Calculated properties

crystal  symmetry  system  functional  result  observed
Eu3Fe5O12  Ia-3d  -  RPBE  elastic stiffness c33 189 GPa; elastic stiffness c44 54.5 GPa; elastic stiffness c66 54.5 GPa  C44 76.2 GPa (garnet)
fluorite-type BaF2  -  -  optB86b-vdW  elastic stiffness c33 91.8 GPa; elastic stiffness c44 24.5 GPa; elastic stiffness c66 24.5 GPa  C44 25.68 GPa (single crystal, 298 K)
Ti-W compound TiW6  R-3m  -  HSE  elastic stiffness c33 412.2 GPa; elastic stiffness c44 137.2 GPa; polycrystalline Poisson's ratio ν (Hill average) 0.314; speed of sound (longitudinal, polycrystalline) 5.142 km s⁻¹; transverse wave speed cT in a polycrystalline solid 2.677 km s⁻¹; ΘD (elastic) 355.8 K  -
LuIn6GaN8  P3m1  -  GGA-PBEsol  elastic stiffness c33 228.7 GPa; elastic stiffness c44 45.06 GPa; polycrystalline Poisson's ratio ν (Hill average) 0.330; speed of sound (longitudinal, polycrystalline) 5.388 km s⁻¹; transverse wave speed cT in a polycrystalline solid 2.716 km s⁻¹; ΘD (elastic) 366.9 K  -
GdAlO3 perovskite  -  -  rVV10  elastic stiffness c33 354 GPa; elastic stiffness c44 131 GPa; elastic stiffness c66 145 GPa  -
Pb  I4/mmm  -  r²SCAN  elastic stiffness c33 51.12 GPa; elastic stiffness c44 17.29 GPa; polycrystalline Poisson's ratio ν (Hill average) 0.391; speed of sound (longitudinal, polycrystalline) 2.299 km s⁻¹; transverse wave speed cT in a polycrystalline solid 0.974 km s⁻¹; ΘD (elastic) 104.2 K  Pb (Fm-3m): Poisson's ratio 0.45 (approximate), transverse speed of sound 690 m/s (polycrystal, 293 K, isotropic, unbounded solid); Pb (phase not stated): longitudinal speed of sound 2.16 km/s (bulk (plate) velocity, annealed), Debye temperature 88 K (14 to 573 K, calorimetric, fit over the temperature range)
Hf2VAu  P4/mmm  -  GGA-PBEsol  elastic stiffness c33 157.2 GPa; elastic stiffness c44 73.10 GPa; isotropically averaged Drude plasma energy 4.720 eV; ωp (basal plane) 5.004 eV; ωp ∥ c 4.093 eV; product of resistivity and electron mean free path, averaged over directions 8.784 10⁻¹⁶ Ω m²  -
RuAgCo2Al4  I4/mmm  -  HSE  elastic stiffness c33 265.8 GPa; elastic stiffness c44 112.7 GPa; polycrystalline Poisson's ratio ν (Hill average) 0.250; speed of sound (longitudinal, polycrystalline) 6.789 km s⁻¹; transverse wave speed cT in a polycrystalline solid 3.917 km s⁻¹; ΘD (elastic) 554.3 K  -
KYO2  P63/mmc  at 10 GPa  HSE  elastic stiffness c33 201.6 GPa; elastic stiffness c44 50.02 GPa; polycrystalline Poisson's ratio ν (Hill average) 0.282; speed of sound (longitudinal, polycrystalline) 6.934 km s⁻¹; transverse wave speed cT in a polycrystalline solid 3.818 km s⁻¹; ΘD (elastic) 518.5 K  -
potassium lithium zinc telluride (KLiZnTe2)  I-4m2  -  r²SCAN  elastic stiffness c33 41.08 GPa; elastic stiffness c44 6.05 GPa; polycrystalline Poisson's ratio ν (Hill average) 0.296; speed of sound (longitudinal, polycrystalline) 2.999 km s⁻¹; transverse wave speed cT in a polycrystalline solid 1.616 km s⁻¹; ΘD (elastic) 175.7 K  -
TaMo3S4Se2Te2  P3m1  -  r2SCAN+D3(BJ)  elastic stiffness c33 55.77 GPa; elastic stiffness c44 15.56 GPa; polycrystalline Poisson's ratio ν (Hill average) 0.247  -